{"compound": "monoclinic HfS3(001)/4H-CdBr2(0001) junction", "method": "r2SCAN+rVV10 with HSE06 band edges", "valence-band offset (HfS3 minus CdBr2) [eV]": 1.42, "conduction-band offset (HfS3 minus CdBr2) [eV]": -0.534}
{"compound": "F-43m CuI(110) on P4mm BaTiO3(100)", "method": "r2SCAN+rVV10 with HSE06 band edges", "valence-band offset (CuI minus BaTiO3) [eV]": 2.72, "conduction-band offset (CuI minus BaTiO3) [eV]": 2.00}
{"compound": "Fd-3m Ge(110) on Im-3 IrP3(110), fit 2", "method": "r2SCAN+rVV10 with HSE06 band edges", "valence-band offset (Ge minus IrP3) [eV]": -0.550, "conduction-band offset (Ge minus IrP3) [eV]": -0.574}
{"compound": "tetragonal HgCdTe2(100) [zincblende (110)]/orthorhombic PbZrO3(100) junction", "method": "r2SCAN+rVV10 with HSE06 band edges", "valence-band offset (HgCdTe2 minus PbZrO3) [eV]": 0.779, "conduction-band offset (HgCdTe2 minus PbZrO3) [eV]": -2.32}
{"compound": "β-Lu2Si2O7(010)/orthorhombic ThS2(001) junction", "method": "r2SCAN+rVV10 with HSE06 band edges", "valence-band offset (Lu2Si2O7 minus ThS2) [eV]": -2.64, "conduction-band offset (Lu2Si2O7 minus ThS2) [eV]": 2.44}
{"compound": "Pmc21 InGaN2(100) [wurtzite (11-20)] on Cm InGa3N4(010) [wurtzite (11-20)]", "method": "r2SCAN+rVV10 with HSE06 band edges", "valence-band offset (InGaN2 minus InGa3N4) [eV]": 0.0867, "conduction-band offset (InGaN2 minus InGa3N4) [eV]": -0.506}
{"compound": "P63/mmc MoSe2(0001) on Ibam SiS2(010)", "method": "r2SCAN+rVV10 with HSE06 band edges", "valence-band offset (MoSe2 minus SiS2) [eV]": 1.64, "conduction-band offset (MoSe2 minus SiS2) [eV]": -0.83}
{"compound": "rhombohedral KErS2(10-14)/cubic Rb2Se(110) junction", "method": "r2SCAN+rVV10 with HSE06 band edges", "remark": "4f levels left out", "valence-band offset (KErS2 minus Rb2Se) [eV]": -0.249, "conduction-band offset (KErS2 minus Rb2Se) [eV]": 0.319}